Simulation summary

| Formula | Space group | Method | Volume of the unit cell (Z = 1) [Å³] | Volume per atom [Å³] |
|---|---|---|---|---|
| Ti5(CN2)N5 | Pmmm, orthorhombic | r²SCAN | 155.5 | 11.96 |